α-ZrNI (Pmmn), electrons / r2SCAN+SOC / Seebeck coefficient at 600 K (doping 1e+18 per cm³) -537 μV/K / Seebeck coefficient at 600 K (doping 1e+19 per cm³) -339 μV/K / Seebeck coefficient at 600 K (doping 1e+20 per cm³) -144 μV/K
orthorhombic Ba₃Ti₂O₇ (Fmm2), N replacing O, 16e site (0.24, 0.09, 0.27) / r2SCAN with HSE06 band edges / unpaired electrons (charge +3) 0.00 / unpaired electrons (charge +1) 0.00 / unpaired electrons (charge 0) 1 / unpaired electrons (charge -1) 0.00
Be2SiC2 (P63cm) / r2SCAN / shear modulus 186 GPa / Young's modulus 430 GPa
tetragonal Ti₂FeGa (P4/mmm) / r2SCAN / colour CIELAB (L*) 77 / colour CIELAB (a*) 0.00 / colour CIELAB (b*) 1 / colour CIELAB (C*) 1
hexagonal ScTi₅ (P6̄2m) / r2SCAN / colour CIELAB (L*) 82 / colour CIELAB (a*) -2 / colour CIELAB (b*) 2 / colour CIELAB (C*) 2
alpha-tin(II) sulfide (Pnma) / r2SCAN+rVV10 / mean electron effective mass 0.26 electron masses [expt.: electron mass 0.45 m_e (density-of-states, approximate)]
hexagonal LaAg₃Al₂ (P6/mmm) / r2SCAN+rVV10 (remark: doubtful: it includes the strain energy of another functional's geometry) / formation energy -0.28 eV per atom
orthorhombic KMoO₂(PO₄) (Fddd) / r2SCAN / mean Bader basin volume (K) 20.5 Å³ / mean Bader basin volume (Mo) 9.1 Å³ / mean Bader basin volume (P) 2.8 Å³ / mean Bader basin volume (O) 15.7 Å³
monoclinic SrTiOsO₆ (C2) / r2SCAN / net magnetic moment 0.00 μB per atom
orthorhombic calcium orthostannate (Imma), native O interstitial / r2SCAN with HSE06 band edges (remark: further charges may be stable) / transition level above valence band (0/-2) 2.78 eV / transition level below conduction band (0/-2) 0.96 eV
orthorhombic YSbSe₄ (Pnma) / HSE06+D3 / theoretical band gap 1.72 eV
orthorhombic BeZn₂SSe₂ (Imm2) / r2SCAN / mean electron effective mass 0.20 electron masses